CdO<sub>4</sub>Sb<sub>2</sub> (No. 12) by r2SCAN+rVV10 => volume of the unit cell 445.5 Å³, number of atoms in the cell 28
hcp Cu by LDA => volume of the unit cell 21.96 Å³, number of atoms in the cell 2
CdGeO<sub>4</sub>Zn (No. 51) by PBEsol => volume of the unit cell (Z = 2) 164.5 Å³
C2H3As (Cmc21) by LDA (remark: doubtful: it relaxed to a cell whose proportions differ from the given one's by over 8%) => volume of the unit cell 279.5 Å³, number of formula units Z 4
AsRhS (No. 198) by r2SCAN => volume of the unit cell (Z = 4) 195.9 Å³, volume per atom 16.33 Å³
Ti3TaIn2 (P-3m1) by r2SCAN => volume of the unit cell 109.6 Å³, number of formula units Z 1
Ge2Sn (Imm2) by GFN1-xTB (tight binding) => volume of the unit cell 320.5 Å³, number of formula units Z 4
Hf5AlRh4 (P4/mmm) by PBEsol => volume of the unit cell 170.5 Å³, number of formula units Z 1